Electrons in Ba4Bi3SbO12 (space group C2/m) was studied in r²SCAN+SOC (remark: The undoped crystal's own electrons and holes change the coefficient by 10 μV/K or more up to 10¹⁸ per cm³ at 900 K, and the second set's often at heavier doping and lower temperature too. Those values hang on the gap, and on giving electrons and holes the same relaxation time. r2SCAN usually makes a gap too narrow. HSE06 gives these bands a gap of 1.33 eV), where its max. power factor/τ (Seebeck magnitude ≥ 100 μV/K, T = 300 K) equals 8.2 ×10¹⁰ W/(m K² s).
Free carriers (electrons) in A-La2O3 was studied in r²SCAN+SOC, where its maximum S²σ/τ at 300 K equals 23 ×10¹⁰ W/(m K² s), its maximum S²σ/τ at 600 K equals 46 ×10¹⁰ W/(m K² s) and its maximum S²σ/τ at 900 K equals 58 ×10¹⁰ W/(m K² s).